Simulation summary

formula & symmetry & case & functional & remark & result \\
\hline
Ir6WTa & P-6m2 & - & GGA-PBEsol & - & D(E) averaged from about 0.2 eV below to about 0.2 eV above EF 0.451 states/eV per atom \\
Np2KS6 & Immm & - & r²SCAN & doubtful: the average over energy may be far from the value at the Fermi level itself, and can even change the other way & D(E) averaged from about 0.2 eV below to about 0.2 eV above EF 0.627 states/eV per atom \\
InAgLaSr & F-43m & - & r²SCAN & - & D(E) averaged from about 0.2 eV below to about 0.2 eV above EF 0.705 states/eV per atom; avg. Fermi velocity vF 4.218 10⁵ m/s \\
CrV2Nb3 & Cmmm & under biaxial strain of +1.2% in the (001) plane & r²SCAN & - & D(E) averaged from about 0.2 eV below to about 0.2 eV above EF 1.389 states/eV per atom; E_strained − E_unstrained 3.342 meV per atom; mean in-plane stress σ∥ (positive = tensile) 2.738 GPa \\
LaPtAuIn & R3m & - & LDA (VWN) & - & D(E) averaged from about 0.2 eV below to about 0.2 eV above EF 0.569 states/eV per atom; avg. Fermi velocity vF 5.749 10⁵ m/s \\
Cu5NiPt4 & C2/m & - & LDA+SOC & - & D(E) averaged from about 0.2 eV below to about 0.2 eV above EF 0.991 states/eV per atom; maximum local spin moment 0.018 μB \\
Al2Si & P4/nmm & lattice fixed to that of Mg2Si & r²SCAN & - & D(E) averaged from about 0.2 eV below to about 0.2 eV above EF 0.485 states/eV per atom \\
B3Al2P4As & R3m & - & AM05 & - & D(E) averaged from about 0.2 eV below to about 0.2 eV above EF 0.097 states/eV per atom \\
Ni7Ge2Si(100) & I4/mmm & thickness t = 7.2 Å & HISS & - & D(E) averaged from about 0.2 eV below to about 0.2 eV above EF 0.370 states/eV per atom \\
Al2RhRu2Ti & Cmmm & - & GGA-PBEsol & - & D(E) averaged from about 0.2 eV below to about 0.2 eV above EF 0.415 states/eV per atom; Voigt–Reuss–Hill shear modulus 112.7 GPa; E_Hill 289.2 GPa; VRH Poisson's ratio 0.283; polycrystalline longitudinal elastic wave velocity vl 6.683 km s⁻¹; S-wave velocity of the polycrystalline material 3.675 km s⁻¹ \\
AgPd2Fe & P4/mmm & - & DFT-LDA & - & D(E) averaged from about 0.2 eV below to about 0.2 eV above EF 0.714 states/eV per atom; avg. Fermi velocity vF 4.491 10⁵ m/s; spin polarization ratio near the Fermi energy -54.66 %; maximum local spin moment 2.809 μB; MAE (positive for easy axis) -0.018 meV per atom; magnetocrystalline anisotropy energy density (positive for an easy axis) -0.201 MJ/m³ \\
GeSc2HfO6 & P-6m2 & lattice fixed to that of CdSc2HfO6 & GGA-PBEsol & - & D(E) averaged from about 0.2 eV below to about 0.2 eV above EF 0.131 states/eV per atom \\
Ni3CoRu6 & P4mm & under biaxial strain of -2.4% in the (001) plane & GGA-PBEsol & - & D(E) averaged from about 0.2 eV below to about 0.2 eV above EF 1.318 states/eV per atom; spin polarization ratio near the Fermi energy -3.60 %; E_strained − E_unstrained 19.71 meV per atom; mean in-plane stress σ∥ (positive = tensile) -11.34 GPa \\
In2AlSe2O2 & C2/m & - & HSE & - & D(E) averaged from about 0.2 eV below to about 0.2 eV above EF 0.218 states/eV per atom \\
Heusler AlCu2Ti & - & under biaxial strain of +2% in the (110) plane, other dimensions fixed & r2SCAN+D3(BJ)-ATM & - & D(E) averaged from about 0.2 eV below to about 0.2 eV above EF 0.411 states/eV per atom; avg. Fermi velocity vF 5.189 10⁵ m/s; E_strained − E_unstrained 11.53 meV per atom; mean in-plane stress σ∥ (positive = tensile) 6.660 GPa \\
Ti3Nb2Au & P4/mmm & - & BEEF-vdW & - & D(E) averaged from about 0.2 eV below to about 0.2 eV above EF 1.416 states/eV per atom \\